First-principles data

r2SCAN+rVV10 gives SnS$_2$(0001) covered by cubic ZrO$_2$(111), lattice match 2 a work of separation of 0.294 J/m², a shortest distance across of 3.02 Å and an interface dipole of 0.0958 eV.

r2SCAN+rVV10 gives Cu(111) on a Mo$_2$C(101) substrate a work of separation of 3.28 J/m², a work of adhesion (at most twice the metal's surface energy) of 3.28 J/m² and a spacing of 1.69 Å. As measured, Cu on Mo2C has a work of adhesion of 2.5 J/m² (1373 K, liquid metal, nonreactive, contact angle).

r2SCAN+rVV10 predicts that Bi$_{12}$SiO$_{20}$(110) covered by ZnSe(110) has a work of separation of 0.483 J/m², a shortest distance across of 1.92 Å and an interface dipole of 0.812 eV.

r2SCAN+rVV10 gives Cd(0001) on a LiTaO$_3$(10−10) substrate (remark: this method failed a lab check: a work of adhesion's change between two substrates) a work of separation of 0.33 J/m², a work of adhesion (at most twice the metal's surface energy) of 0.33 J/m² and a contact angle of 106 degrees.

r2SCAN+rVV10 predicts that LaCuOS(001) covered by tetragonal YSi$_2$(001) (remark: this method failed a lab check: work of separation) has a work of separation of 2.32 J/m².

r2SCAN+rVV10 predicts that Pb(111) on a Ca-terminated CaZrO$_3$(010) substrate (remark: this method failed a lab check: a work of adhesion's change between two substrates) has a work of separation of 0.590 J/m², a work of adhesion (at most twice the metal's surface energy) of 0.589 J/m² and a contact angle of 74.5 degrees.

r2SCAN+rVV10 predicts that F-43m AlP(100) on P63/mmc MoSe2(0001), fit 2 has a work of separation of 0.361 J/m², a shortest distance across of 2.67 Å and an interface dipole of 0.681 eV.

r2SCAN+rVV10 gives R-3m PtCoO2(11-20) on C2/c Y2SiO5(10-1) (remark: this method failed a lab check: work of separation) a work of separation of 1.49 J/m².

r2SCAN+rVV10 gives SiS$_2$(010) covered by LaInO$_3$(100) a work of separation of 0.32 J/m², a shortest distance across of 2.93 Å and an interface dipole of 0.29 eV.

r2SCAN+rVV10 gives ScAlN$_2$(010) [wurtzite (10-10)] covered by Ru$_7$B$_3$(11-20) (remark: this method failed a lab check: work of separation) a work of separation of 3.00 J/m².

r2SCAN+rVV10 predicts that VN(100) covered by V(100) has a work of separation of 5.24 J/m², a shortest distance across of 1.89 Å and a contact potential of 0.303 eV.

r2SCAN+rVV10 gives VN(100) covered by TmTl(100) a work of separation of 2.84 J/m², a shortest distance across of 2.22 Å and a contact potential of -0.16 eV.

r2SCAN+rVV10 predicts that Pnma LaScO3(100) on F-43m ZnSe(110) has a work of separation of 1.16 J/m², a shortest distance across of 1.95 Å and an interface dipole of -1.32 eV.

r2SCAN+rVV10 predicts that CaWO$_4$(101) covered by TaO$_2$(100) (remark: this method failed a lab check: work of separation) has a work of separation of 1.13 J/m².

r2SCAN+rVV10 predicts that CaGa$_2$As$_2$(11-20) covered by GaSb(100) has a work of separation of 0.92 J/m², a shortest distance across of 2.41 Å and an interface dipole of 0.57 eV.

r2SCAN+rVV10 predicts that cubic TaN(100) covered by Pd$_{13}$Te$_3$(100), lattice match 2 has a work of separation of 2.40 J/m², a shortest distance across of 2.19 Å and a contact potential of 1.59 eV.